r2SCAN meta-GGA predicts that Ti3Fe2Sn3 (P-62m) has an unscreened Drude plasma energy of 2.31 eV, a minimum unscreened ħω_p over polarizations of 1.69 eV, a lowest-energy plasmon of 16.19 eV, a solar absorptance of an opaque sample of 42 %, a luminous transmittance of a 10 nm thick film of 20 % and a spectral extent of optical hyperbolicity of 0.00 eV.